DFT results

orthorhombic Cu5 Ni1 in Cmmm by r2SCAN -> E_form 0.01 eV/atom
rhombohedral Au2 Bi4 Ni1 in R-3m by r²SCAN+rVV10 -> volumetric mass density 12.3 g/cm^3
PrAlGe in I41md, (001) surface, ending in half a plane of Pr over Ge by r2SCAN -> work function φ 2.93 eV
monoclinic B2 C1 I5 La4 in C2/m, (100) facet, terminated by 2 I, with LaI2 beneath by r²SCAN+rVV10 -> surface energy σ 0.19 J m-2